Computed values

At the vdW-DF-cx level, hexagonal ordered Si0.5Ge0.5 [P-6m2, #187] (remark: doubtful: the gap is so narrow that the bands may be crossed or inverted) shows a computed band gap of 0.12 eV. Measurements on Si0.5Ge0.5 (alloy, amorphous) find an optical gap of 1.43 eV (film, hydrogenated a-Si,Ge:H, about 50 at.% Ge, magnetron sputtered, Tauc plot).
According to GGA-PBEsol, WMo3 [P4/mmm] has a density of 12.70 g/cm³, a mean distance to the nearest neighbour of 2.716 Å, a lattice constant a of 4.435 Å, a lattice constant c of 3.135 Å and a mean distance from the W site to its 8 nearest neighbours of 2.716 Å.